Calculated properties

Ti6Ge2Si [P-62m] / PET-MAD-S 1.6 (machine-learned potential) (remark: without LO-TO splitting) / highest zone-center phonon frequency: 454 cm-1
SnMgSSe, sheet, ε_biax = +0.75% in plane / r2SCAN (remark: doubtful) / electron affinity: 4.13 eV